Simulation summary

r2SCAN meta-GGA gives Zr8Cu2AsP in P4/m, #83 a cell length a of 6.522 Å, a cell length c of 10.84 Å, a mass density of 6.937 g/cm³, an average nearest-neighbor distance of 2.757 Å, a min. Zr–1NN distance of 2.768 Å and a maximum distance from Zr to its first-shell neighbors of 3.530 Å.